Calculated properties

We ran r²SCAN+rVV10 on Zn(0001) on TiO2(100) (rutile structure) and found that its spacing is 2.51 Å.

We ran r²SCAN+rVV10 on the LaGaO3(010) (orthorhombic perovskite type)/Tl(0001) interface and found that its spacing is 1.93 Å.

When the TiSi(001) (FeB type)/Al(001) interface is calculated with r²SCAN+rVV10, the spacing is 1.72 Å.

When the MgWO4(010) (wolframite type)/Ti(0001) interface is calculated with r²SCAN+rVV10, the spacing is 1.03 Å.

When WSSe monolayer (Se side down) supported on TaN(100) is calculated with r²SCAN+rVV10, the spacing is 2.855 Å, the work function of the contact is 3.107 eV and the change of vacuum level on adding the sheet is 1.338 eV.

When the HfO2(001) (baddeleyite structure)/Nb(110) interface is calculated with r²SCAN+rVV10, the spacing is 1.47 Å.

We ran r²SCAN+rVV10 on the BN(0001) (layered boron nitride structure)/Pb(111) interface and found that its spacing is 3.71 Å.

We ran r²SCAN+rVV10 on the Al2O3(11−20) (corundum structure)/Au(001) interface and found that its spacing is 2.10 Å.